Q: What does r2SCAN give for Ag<sub>3</sub>P<sub>11</sub> in Cm (remark: signs depend on the cell's orientation)?
A: The ions' part of the Pockels coefficient (r42) is -0.01 pm/V, the ions' part of the Pockels coefficient (r23) is -0.20 pm/V, the ions' part of the Pockels coefficient (r33) is 0.28 pm/V, the ions' part of the Pockels coefficient (r62) is -0.06 pm/V, the ions' part of the Pockels coefficient (r21) is -0.05 pm/V and the ions' part of the Pockels coefficient (r11) is 0.09 pm/V.

Q: What does r2SCAN give for CdBeS2 in Pna21 (remark: signs depend on the cell's orientation)?
A: The ions' part of the Pockels coefficient (r33) is 0.17 pm/V, the ions' part of the Pockels coefficient (r23) is -0.35 pm/V, the ions' part of the Pockels coefficient (r42) is -0.13 pm/V, the ions' part of the Pockels coefficient (r51) is -0.23 pm/V and the ions' part of the Pockels coefficient (r13) is 0.00 pm/V.

Task: estimate the r2SCAN and r2SCAN+rVV10 result for ordered In<sub>0.5</sub>Al<sub>0.5</sub>Sb in I-42d (remark: signs depend on the cell's orientation).
Answer: ions' part of the Pockels coefficient (r63) 0.44 pm/V and ions' part of the Pockels coefficient (r41) 0.76 pm/V

Task: estimate the r2SCAN and r2SCAN+rVV10 result for ordered Mg<sub>0.5</sub>Zn<sub>0.5</sub>Se in I-42d (remark: signs depend on the cell's orientation).
Answer: ions' part of the Pockels coefficient (r41) 0.08 pm/V and ions' part of the Pockels coefficient (r63) 0.14 pm/V

Q: What does r2SCAN and r2SCAN+rVV10 give for TbAgTe<sub>2</sub> in P-42<sub>1</sub>m (remark: signs depend on the cell's orientation)?
A: The ions' part of the Pockels coefficient (r41) is 1.03 pm/V and the ions' part of the Pockels coefficient (r63) is 0.23 pm/V.

Q: What does r2SCAN give for BaZnB<sub>2</sub>O<sub>5</sub> in C2 (remark: signs depend on the cell's orientation)?
A: The ions' part of the Pockels coefficient (r52) is 1.24 pm/V, the ions' part of the Pockels coefficient (r41) is 1.19 pm/V, the ions' part of the Pockels coefficient (r63) is 0.81 pm/V, the ions' part of the Pockels coefficient (r12) is -0.45 pm/V, the ions' part of the Pockels coefficient (r22) is 0.51 pm/V and the ions' part of the Pockels coefficient (r61) is -0.31 pm/V.

Q: What does r2SCAN give for MoO<sub>3</sub> in R3c (remark: signs depend on the cell's orientation)?
A: The ions' part of the Pockels coefficient (r51) is -20.9 pm/V, the ions' part of the Pockels coefficient (r33) is -15.3 pm/V, the ions' part of the Pockels coefficient (r22) is -11.5 pm/V and the ions' part of the Pockels coefficient (r13) is -8.09 pm/V.

Task: estimate the r2SCAN result for B<sub>2</sub>CS in I-42d (remark: signs depend on the cell's orientation).
Answer: ions' part of the Pockels coefficient (r63) -0.66 pm/V and ions' part of the Pockels coefficient (r41) -0.61 pm/V

Task: estimate the r2SCAN result for ZnP<sub>2</sub> in Pna2<sub>1</sub> (remark: signs depend on the cell's orientation).
Answer: ions' part of the Pockels coefficient (r42) 0.28 pm/V, ions' part of the Pockels coefficient (r23) -0.21 pm/V, ions' part of the Pockels coefficient (r33) -0.15 pm/V, ions' part of the Pockels coefficient (r13) 0.00 pm/V and ions' part of the Pockels coefficient (r51) -0.07 pm/V

Q: What does r2SCAN and r2SCAN+rVV10 give for CdBe<sub>4</sub>Te<sub>5</sub> in I-4m2 (remark: signs depend on the cell's orientation)?
A: The ions' part of the Pockels coefficient (r51) is 0.14 pm/V and the ions' part of the Pockels coefficient (r13) is -0.70 pm/V.

Task: estimate the r2SCAN result for ZnGaAsS in R3m (remark: signs depend on the cell's orientation).
Answer: ions' part of the Pockels coefficient (r33) -0.67 pm/V, ions' part of the Pockels coefficient (r22) 0.26 pm/V, ions' part of the Pockels coefficient (r51) -0.06 pm/V and ions' part of the Pockels coefficient (r13) -0.07 pm/V

Q: What does r2SCAN and r2SCAN+rVV10 give for BaSrMgAs<sub>2</sub> in Cmc2<sub>1</sub> (remark: signs depend on the cell's orientation)?
A: The ions' part of the Pockels coefficient (r33) is 1.83 pm/V, the ions' part of the Pockels coefficient (r42) is -1.34 pm/V, the ions' part of the Pockels coefficient (r23) is -1.21 pm/V, the ions' part of the Pockels coefficient (r13) is -1.28 pm/V and the ions' part of the Pockels coefficient (r51) is -0.60 pm/V.

Q: What does r2SCAN and r2SCAN+rVV10 give for W<sub>2</sub>MoTe<sub>6</sub> in P3m1 (remark: signs depend on the cell's orientation)?
A: The ions' part of the Pockels coefficient (r33) is -0.04 pm/V, the ions' part of the Pockels coefficient (r22) is 0.03 pm/V, the ions' part of the Pockels coefficient (r51) is 0.00 pm/V and the ions' part of the Pockels coefficient (r13) is 0.00 pm/V.

Task: estimate the r2SCAN result for Ba<sub>12</sub>Cl<sub>5</sub>F<sub>19</sub> in P-62m (remark: signs depend on the cell's orientation).
Answer: ions' part of the Pockels coefficient (r11) 0.23 pm/V

Task: estimate the r2SCAN result for BaAl(BO<sub>3</sub>)F<sub>2</sub> in P-62c (remark: signs depend on the cell's orientation).
Answer: ions' part of the Pockels coefficient (r11) -0.63 pm/V

Task: estimate the r2SCAN result for Zn3Al2SeS5 in R3 (remark: signs depend on the cell's orientation).
Answer: ions' part of the Pockels coefficient (r51) 0.32 pm/V, ions' part of the Pockels coefficient (r13) 0.17 pm/V, ions' part of the Pockels coefficient (r11) 0.32 pm/V, ions' part of the Pockels coefficient (r41) 0.12 pm/V and ions' part of the Pockels coefficient (r22) -0.05 pm/V